r2SCAN predicts that InAgLa2S5 (space group Cmc21, No. 36) has a single-crystal elastic constant C11 of 135 GPa, a single-crystal elastic constant C12 of 47.6 GPa, a single-crystal elastic constant C13 of 51.4 GPa, a single-crystal elastic constant C22 of 89.5 GPa, a single-crystal elastic constant C23 of 42.4 GPa and a single-crystal elastic constant C33 of 98.3 GPa.
r2SCAN gives Al2Ni6Sc3 (space group Im-3m, No. 229) a single-crystal elastic constant C11 of 189 GPa, a single-crystal elastic constant C12 of 91.7 GPa and a single-crystal elastic constant C44 of 89.8 GPa.
r²SCAN+rVV10 gives BiSnMg2 (space group P4/mmm, No. 123) a single-crystal elastic constant C11 of 62.5 GPa, a single-crystal elastic constant C12 of 58.9 GPa, a single-crystal elastic constant C13 of 33.9 GPa, a single-crystal elastic constant C33 of 75.1 GPa, a single-crystal elastic constant C44 of 11.3 GPa and a single-crystal elastic constant C66 of 8.7 GPa.
r2SCAN gives VTiB4 (space group Immm, No. 71) a single-crystal elastic constant C11 of 698 GPa, a single-crystal elastic constant C12 of 91.9 GPa, a single-crystal elastic constant C13 of 115 GPa, a single-crystal elastic constant C22 of 697 GPa, a single-crystal elastic constant C23 of 118 GPa and a single-crystal elastic constant C33 of 479 GPa.